Calculated properties

Calculations on an iron-on-ruthenium substitution (FeRu) (site 4 of 4) in Ru₇Ir₃ (#187) (14.3% Fe-doped) with HSE06 hybrid DFT yield a DOS near E_F (about ±0.4 eV) of 0.696 states/eV per atom, a spin polarization around the Fermi energy of -8.61 %, a total spin moment m_s of the cell of 3.145 μB and a maximum local spin moment of 3.454 μB.